Computed values

orthorhombic BaSr3Si2 [Pmc21, #26] / HSE06 + spin-orbit coupling / σ/τ (undoped, 300 K): 2.9e-05 ×10¹⁸ per Ω m s / σ/τ (undoped, 600 K): 0.017 ×10¹⁸ per Ω m s / σ/τ (undoped, 900 K): 0.19 ×10¹⁸ per Ω m s
Cu2CdGeTe3Se [Cm] / r2SCAN + spin-orbit coupling (remark: The undoped crystal's own electrons and holes change the coefficient by 10 μV/K or more up to 10¹⁹ per cm³ at 300 K, up to 10²⁰ at 600 K and up to 10²⁰ at 900 K, and the second set's often at heavier doping and lower temperature too. Those values, of which some even have their sign reversed, hang on the gap, and on giving electrons and holes the same relaxation time. r2SCAN usually makes a gap too narrow. HSE06 gives these bands a gap of 0.52 eV) / undoped electrical conductivity normalised by relaxation time τ (third principal axis, 300 K): 0.40 ×10¹⁸ per Ω m s / undoped electrical conductivity normalised by relaxation time τ (third principal axis, 600 K): 1.5 ×10¹⁸ per Ω m s / undoped electrical conductivity normalised by relaxation time τ (third principal axis, 900 K): 3.3 ×10¹⁸ per Ω m s
ErH3 [P-3c1] / HSE06 / σ/τ (undoped, 300 K): 0.049 ×10¹⁸ per Ω m s / σ/τ (undoped, 600 K): 0.53 ×10¹⁸ per Ω m s / σ/τ (undoped, 900 K): 1.5 ×10¹⁸ per Ω m s
trigonal WMo2Te2Se4 [P3m1, #156] / HSE06 + spin-orbit coupling / σ/τ (undoped, 600 K): 0.0094 ×10¹⁸ per Ω m s / σ/τ (undoped, 900 K): 0.12 ×10¹⁸ per Ω m s
ZnSnSbAs [Cc] / r2SCAN + spin-orbit coupling (remark: The undoped crystal's own electrons and holes change the coefficient by 10 μV/K or more up to 10¹⁸ per cm³ at 300 K, up to 10¹⁹ at 600 K and up to 10¹⁹ at 900 K, and the second set's often at heavier doping and lower temperature too. Those values, of which some even have their sign reversed, hang on the gap, and on giving electrons and holes the same relaxation time. r2SCAN usually makes a gap too narrow. HSE06 gives these bands a gap of 0.45 eV) / undoped electrical conductivity normalised by relaxation time τ (third principal axis, 300 K): 0.058 ×10¹⁸ per Ω m s / undoped electrical conductivity normalised by relaxation time τ (third principal axis, 600 K): 0.34 ×10¹⁸ per Ω m s / undoped electrical conductivity normalised by relaxation time τ (third principal axis, 900 K): 0.90 ×10¹⁸ per Ω m s
MgBe2As2 [P-3m1] / r2SCAN + spin-orbit coupling (remark: The undoped crystal's own electrons and holes change the coefficient by 10 μV/K or more up to 10¹⁸ per cm³ at 900 K, and the second set's often at heavier doping and lower temperature too. Those values hang on the gap, and on giving electrons and holes the same relaxation time. r2SCAN usually makes a gap too narrow. HSE06 gives these bands a gap of 0.84 eV) / intrinsic a-axis conductivity normalised by the relaxation time τ at 600 K: 0.0026 ×10¹⁸ per Ω m s / intrinsic a-axis conductivity normalised by the relaxation time τ at 900 K: 0.057 ×10¹⁸ per Ω m s / σcc/τ at zero doping and T = 600 K: 0.0026 ×10¹⁸ per Ω m s / σcc/τ at zero doping and T = 900 K: 0.059 ×10¹⁸ per Ω m s
monoclinic PdSnSe4 [C2/m, #12] / HSE06 + spin-orbit coupling / undoped electrical conductivity over relaxation time along the best-conducting direction at room temperature: 0.0081 ×10¹⁸ per Ω m s / undoped electrical conductivity over relaxation time along the best-conducting direction at 600 K: 0.50 ×10¹⁸ per Ω m s / undoped electrical conductivity over relaxation time along the best-conducting direction at 900 K: 2.4 ×10¹⁸ per Ω m s / relaxation-time-normalized conductivity at room temperature (undoped, second-highest principal value): 0.0041 ×10¹⁸ per Ω m s / relaxation-time-normalized conductivity at 600 K (undoped, second-highest principal value): 0.29 ×10¹⁸ per Ω m s / relaxation-time-normalized conductivity at 900 K (undoped, second-highest principal value): 1.5 ×10¹⁸ per Ω m s
In4AsP3 [Amm2] / HSE06 + spin-orbit coupling / intrinsic a-axis conductivity normalised by the relaxation time τ at 600 K: 0.00012 ×10¹⁸ per Ω m s / intrinsic a-axis conductivity normalised by the relaxation time τ at 900 K: 0.0068 ×10¹⁸ per Ω m s / undoped electrical conductivity over relaxation time along the b axis at 600 K: 0.00011 ×10¹⁸ per Ω m s / undoped electrical conductivity over relaxation time along the b axis at 900 K: 0.0065 ×10¹⁸ per Ω m s / σcc/τ at zero doping and T = 600 K: 0.00011 ×10¹⁸ per Ω m s / σcc/τ at zero doping and T = 900 K: 0.0066 ×10¹⁸ per Ω m s
orthorhombic LaOSe [Cmce, #64] / HSE06 + spin-orbit coupling / intrinsic a-axis conductivity normalised by the relaxation time τ at 900 K: 6.7e-05 ×10¹⁸ per Ω m s / undoped electrical conductivity over relaxation time along the b axis at 900 K: 0.0085 ×10¹⁸ per Ω m s / σcc/τ at zero doping and T = 900 K: 0.0086 ×10¹⁸ per Ω m s
triclinic Ge4Se3S [P-1, #2] / r2SCAN + spin-orbit coupling (remark: The undoped crystal's own electrons and holes change the coefficient by 10 μV/K or more up to 10¹⁸ per cm³ at 900 K, and the second set's often at heavier doping and lower temperature too. Those values hang on the gap, and on giving electrons and holes the same relaxation time. r2SCAN usually makes a gap too narrow. HSE06 gives these bands a gap of 1.43 eV) / σ/τ (undoped, 600 K): 0.00019 ×10¹⁸ per Ω m s / σ/τ (undoped, 900 K): 0.014 ×10¹⁸ per Ω m s
monoclinic Ba2GeTe2S2 [P21/m, #11] / r2SCAN + spin-orbit coupling (remark: The undoped crystal's own electrons and holes change the coefficient by 10 μV/K or more up to 10¹⁸ per cm³ at 900 K, and the second set's often at heavier doping and lower temperature too. Those values hang on the gap, and on giving electrons and holes the same relaxation time. r2SCAN usually makes a gap too narrow. HSE06 gives these bands a gap of 1.49 eV) / undoped electrical conductivity over relaxation time along the best-conducting direction at 600 K: 0.00020 ×10¹⁸ per Ω m s / undoped electrical conductivity over relaxation time along the best-conducting direction at 900 K: 0.012 ×10¹⁸ per Ω m s / relaxation-time-normalized conductivity at 600 K (undoped, second-highest principal value): 0.00013 ×10¹⁸ per Ω m s / relaxation-time-normalized conductivity at 900 K (undoped, second-highest principal value): 0.0074 ×10¹⁸ per Ω m s / undoped electrical conductivity normalised by relaxation time τ (third principal axis, 600 K): 4.7e-05 ×10¹⁸ per Ω m s / undoped electrical conductivity normalised by relaxation time τ (third principal axis, 900 K): 0.0025 ×10¹⁸ per Ω m s
PdS2 [C2/m] / r2SCAN + spin-orbit coupling (remark: The undoped crystal's own electrons and holes change the coefficient by 10 μV/K or more up to 10¹⁹ per cm³ at 300 K, up to 10²⁰ at 600 K and up to 10²⁰ at 900 K, and the second set's often at heavier doping and lower temperature too. Those values, of which some even have their sign reversed, hang on the gap, and on giving electrons and holes the same relaxation time. r2SCAN usually makes a gap too narrow. HSE06 gives these bands a gap of 0.84 eV) / σ/τ (undoped, 300 K): 0.14 ×10¹⁸ per Ω m s / σ/τ (undoped, 600 K): 2.1 ×10¹⁸ per Ω m s / σ/τ (undoped, 900 K): 6.6 ×10¹⁸ per Ω m s